Within r²SCAN, BeNiLiSi [I4/mmm] is found to have a volume of the conventional unit cell (16 atoms) of 162.2 Å³ and a volume per atom of 10.14 Å³.